Within r²SCAN+U, WO(PO4) (Pna21) is found to have a cell volume V (Z = 4) of 392.0 Å³ and a volume per atom of 14.00 Å³.
Within DFT (r2SCAN), LaAgPb$_{2}$ (P4/nmm) is found to have a volume of the conventional unit cell (8 atoms) of 223.4 Å³.
Sc$_{3}$AlB (Pm$\bar{3}$m) was studied in DFT (r2SCAN), where its unit cell volume equals 100.2 Å³, its number of formula units Z equals 1 and its volume per atom equals 20.03 Å³.
Within PET-OMat-S (machine-learned potential), KSnI$_{2}$Br (Amm2) is found to have a cell volume V (20 atoms) of 953.2 Å³.
SrCaN (R-3m) was studied in optB86b-vdW, where its conventional cell volume (hexagonal axes) equals 464.9 Å³ and its number of formula units Z equals 6.
Within PET-MAD-S 1.6 (machine-learned potential), Pd$_{8}$Ge (I4/mmm) is found to have a unit cell volume (Z = 2) of 266.6 Å³ and a volume per atom of 14.81 Å³.
Within B3LYP, chalcopyrite ZnGeAs$_{2}$ is found to have a unit cell volume (16 atoms) of 381.4 Å³.
Within vdW-DF2, Ti$_{2}$HfZn (I4/mmm) is found to have a unit cell volume (8 atoms) of 147.9 Å³.
Within DFT-PBEsol, VTaCN (P$\bar{6}$m2) is found to have a volume of the unit cell (4 atoms) of 45.55 Å³.
HfNb2Si6 (C222) was studied in hybrid DFT (HSE06), where its conventional cell volume (Z = 2) equals 268.5 Å³.
CaMgCo$_{4}$ (F$\bar{4}$3m) was studied in PET-OMat-S (machine-learned potential), where its cell volume V equals 348.9 Å³, its number of formula units Z equals 4 and its volume per atom equals 14.54 Å³.
Ti$_{4}$Si$_{2}$CN (P$\bar{3}$m1) was studied in MACE-MPA-0 (machine-learned potential), where its unit-cell volume equals 101.3 Å³, its number of formula units Z equals 1 and its volume per atom equals 12.66 Å³.
FrTiI$_{3}$ (C2/m) was studied in r²SCAN+U+rVV10, where its conventional cell volume equals 813.0 Å³ and its number of formula units Z equals 4.
Cd$_{2}$Hg$_{2}$ZnTe$_{5}$ (Cm) was studied in PET-MAD-S 1.6 (machine-learned potential), where its volume of the unit cell (20 atoms) equals 676.8 Å³.
Within DFT (r2SCAN), Pd$_{3}$HgTlSe$_{2}$ (R$\bar{3}$m) is found to have a volume of the conventional unit cell (hexagonal axes, Z = 3) of 433.4 Å³ and a volume per atom of 20.64 Å³.
LiAlSi (P4/nmm) was studied in DFT-PBEsol, where its volume of the unit cell equals 104.6 Å³, its number of formula units Z equals 2 and its volume per atom equals 17.44 Å³.